- CuNbO3 (C2/m), carbon substitutional on oxygen, site 4i at 0.13 0 0.44: r2SCAN with HSE06 band edges (remark: further charges may be stable) zero-phonon transition energy for electron capture by the q = +3 defect 1.24 eV, configuration-coordinate crossing-point barrier for electron capture by the +3 charge state 0.12 eV
- Ag2H2P2O7 (Fddd): r2SCAN meta-GGA ΔE(VB1–VB2) 0.00 eV
- (001)-oriented Li2SnF6 surface (P42/mnm), 9.2 Å film: DFT-LDA surface electron affinity 3.81 eV
- Li4MnPu3Se8 (R-3m): HSE06 hybrid DFT calculated band gap in one spin channel 3.10 eV
- TaRhIrPd (Pmmm): r2SCAN meta-GGA modulus of elasticity in shear 143 GPa, Young's modulus E 368 GPa, lateral contraction ratio ν 0.29, theoretical density 16.3 g/cc, bulk modulus (K) 286 GPa, A_U 0.33
- hcp Al (P63/mmc), at 300 K: r2SCAN meta-GGA (remark: metallic, and in good metals electrons carry most of the heat; the lattice part leaves out scattering by electrons, so may be too high) electronic thermal conductivity from the Wiedemann–Franz law at 300 K 300 W m-1 K-1, lattice component of thermal conductivity (κ_l) 11 W m-1 K-1, k_L (no isotope scattering) 11 W m-1 K-1, lattice thermal conductivity including grain-boundary scattering (100 nm grains) 9.7 W m-1 K-1, lattice contribution to the thermal diffusivity 4.7 mm²/s, ρc_v 2.34 MJ/(m³ K), specific-heat-weighted anharmonic phonon linewidth in percent of frequency 2.5 [experimental value: Al (Fm-3m): thermal conductivity = 237 W/(m K) (350 K)]
- Pd5SbGe (P4/mmm): r2SCAN meta-GGA N(E) within ~0.2 eV of E_F 0.349 states/eV per atom
- K2TlYO4 (P2/m): r2SCAN meta-GGA number of electrons in occupied 3p states per K atom 6.0, centre of gravity of the occupied K 3p states with respect to the top of the valence band -12.16 eV, number of electrons in occupied 6s states per Tl atom 0.9, centre of gravity of the occupied Tl 6s states with respect to the top of the valence band -4.84 eV, number of electrons in occupied 6p states per Tl atom 0.7, centre of gravity of the occupied Tl 6p states with respect to the top of the valence band -2.20 eV
- MgZn4S5 (P3m1), zinc self-interstitial, in the growth that favours it most: r2SCAN with HSE06 band edges (remark: further charges may be stable) defect formation energy of the +1 charge state for E_F at the valence band edge 0.81 eV, defect formation energy of the 0 charge state for E_F at the valence band edge 2.84 eV
- IrInS (Pmn21): DD-PBE0 calculated minimum direct band gap 0.955 eV
- SrMg3Rh (Pm-3m): r2SCAN meta-GGA number of electrons in occupied 4d states per Rh atom 9.1, rhodium 4d band centre (filled states only, Fermi level at zero) -2.34 eV
- KAuZrSe3 (P21/m): r2SCAN+rVV10 nearest-neighbour bond length d(Au–Se) 2.54 Å, nearest-neighbour bond length d(Zr–Se) 2.65 Å, nearest-neighbour bond length d(K–Se) 3.26 Å